Computed values

[HSE06@PBE] Cd2SSe (P3m1): theoretical minimum vertical band gap = 1.446 eV
[r2SCAN+U] NiTcO3 (R32): magnetization = 0.00 T, E(lowest non-FM order) − E(FM) = -158.5 meV per magnetic atom